Q: What does r2SCAN give for a dilute Mn impurity in Hf24MnGe15 in Imm2 (remark: with the Mn on Hf)?
A: The heat of solution of the dopant is 0.41 eV, the heat of solution of the dopant at saturation is 0.77 eV, the change of volume by one atom of the dopant is -4.9 Å³ and the binding energy of the dopant with a vacancy is 0.44 eV.